{"formula": "RbGa3O5 (110)", "sg": "Pmma", "xc": "r2SCAN meta-GGA", "remark": "may be polar", "surface energy γ [J/m^2]": 1.12}
{"formula": "Al2SbAs (100)", "sg": "Pmc21", "xc": "r2SCAN+rVV10", "surface energy γ [J/m^2]": 0.74}
{"formula": "Cu2Ru3O8", "sg": "C2/m", "case": "(42-1) surface, ending in Cu over Ru3O8", "xc": "r2SCAN meta-GGA", "surface energy γ [J/m^2]": 1.10}
{"formula": "Zn3As2S2 (100)", "sg": "I41/amd", "xc": "r2SCAN+rVV10", "surface energy γ [J/m^2]": 0.60}
{"formula": "PdTe5 (100)", "sg": "P2/m", "case": "outermost layer Te, subsurface Te and PdTe", "xc": "r2SCAN+rVV10", "surface energy γ [J/m^2]": 0.44}
{"formula": "Mg4Mo6O15 (010)", "sg": "Fmm2", "xc": "r2SCAN meta-GGA", "surface energy γ [J/m^2]": 1.04}
{"formula": "PtSnTe (100)", "sg": "Pca21", "case": "outermost layer SnTe, subsurface 2 Pt", "xc": "r2SCAN meta-GGA", "surface energy γ [J/m^2]": 0.86}
{"formula": "Sm4Be2Al2O11", "sg": "C2", "case": "(100) surface", "xc": "r2SCAN meta-GGA", "surface energy γ [J/m^2]": 1.32}
{"formula": "NiPt (011)", "sg": "Pmma", "xc": "r2SCAN meta-GGA", "surface energy γ [J/m^2]": 1.89}
{"formula": "Hf9Ta7N24", "sg": "C2", "case": "(10-1) surface", "xc": "r2SCAN meta-GGA", "surface energy γ [J/m^2]": 1.72}
{"formula": "Pt2Ga3 (01-11)", "sg": "P-3m1", "case": "outermost layer Ga, subsurface Pt", "xc": "r2SCAN meta-GGA", "surface energy γ [J/m^2]": 0.86}
{"formula": "LiSiF5 (31-2)", "sg": "C2/c", "xc": "r2SCAN+rVV10", "surface energy γ [J/m^2]": 0.36}
{"formula": "Mn(PO4)F (100)", "sg": "P-1", "case": "outermost layer half a plane of Mn, subsurface F", "xc": "r2SCAN+U", "surface energy γ [J/m^2]": 0.82}
{"formula": "Nb12MnIr3 (111)", "sg": "Fm-3", "xc": "r2SCAN meta-GGA", "surface energy γ [J/m^2]": 2.71}
{"formula": "Ir15Ga16 (110)", "sg": "Fm-3m", "xc": "r2SCAN meta-GGA", "surface energy γ [J/m^2]": 1.30}
{"formula": "CrH16C8O2Br2 (001)", "sg": "P-1", "case": "outermost layer half a plane of H, subsurface half a plane of H and C", "xc": "r2SCAN+rVV10", "surface energy γ [J/m^2]": 0.13}
{"formula": "TaGaSi", "sg": "Fdd2", "case": "(111) surface", "xc": "r2SCAN meta-GGA", "surface energy γ [J/m^2]": 1.87}
{"formula": "Mg2ZnO3 (10-12)", "sg": "P-3m1", "xc": "r2SCAN meta-GGA", "surface energy γ [J/m^2]": 1.00}
{"formula": "Na2Zn3O4 (010)", "sg": "C2/c", "xc": "r2SCAN meta-GGA", "surface energy γ [J/m^2]": 0.74}
{"formula": "MgY2GeO6 (11-20)", "sg": "R-3", "case": "10.8-Å-thick slab", "xc": "vdW-DF3-opt1", "remark": "doubtful: it includes the strain energy of another functional's geometry", "surface energy γ [J/m^2]": 1.35}
{"formula": "KCu4Se3 (001)", "sg": "P4/mmm", "xc": "r2SCAN meta-GGA", "surface energy γ [J/m^2]": 0.33}
{"formula": "ScRe2Os2B3C2 (10-12)", "sg": "P63/mmc", "xc": "r2SCAN meta-GGA", "surface energy γ [J/m^2]": 2.94}
{"formula": "VW", "sg": "P4/nmm", "case": "(101) surface, 8.2 Å film", "xc": "DFT-LDA", "remark": "doubtful: it includes the strain energy of another functional's geometry", "surface energy γ [J/m^2]": 3.50}
{"formula": "BaSnSeS (100)", "sg": "P21/c", "xc": "r2SCAN+rVV10", "surface energy γ [J/m^2]": 0.43}